Calculated properties

r²SCAN run on Bi2MgAlO6 (P21/c) finished: mass density = 8.25 g/cc
rVV10 run on C₁₃H₉BrN₂O₂Se (P2₁/c) (remark: without LO-TO splitting) finished: highest Γ-point phonon frequency = 3137 cm^-1
r2SCAN with spin–orbit coupling run on Ti₂Pd₂InSb (I4̄2d) finished: spin-orbit split-off energy = 0.090 eV, valence-band spin-splitting energy = 0.00 meV, spin splitting of the conduction band = 8 meV, conduction-band spin-splitting coefficient α = 0.19 eV Å
HSE06 run on Cs2NbBr4F2 (C2/m) finished: calculated Eg^dir = 2.58 eV
PBEsol run on BaFePtO6 (P-31c), on the lattice of BaRuPtO6 finished: average DOS within approximately ±0.4 eV of the Fermi level = 0.505 states/eV per atom, spin polarization P close to the Fermi level = 25.16 %, largest single-site spin moment (m_max) = 1.957 μB
r²SCAN run on TiCoCuIn (F4̄3m) finished: elastic stiffness constant C11 = 191 GPa, elastic stiffness constant C12 = 110 GPa, elastic stiffness constant C44 = 98.4 GPa
r²SCAN run on TiV₂Si₂ (P4/mbm) finished: formation energy per atom = -0.65 eV atom⁻¹
r2SCAN+rVV10 run on Nb₃SI₄Br₃ (P3m1) finished: average volume per atom = 28.7 Å3/atom